Computed values

DFT-PBE run on rubidium aluminate (I-42d, no. 122) finished: calculated Eg (direct) = 3.83 eV
DFT-HSE06 run on PdSnF8 (C2/m, no. 12) finished: calculated Eg (direct) = 2.79 eV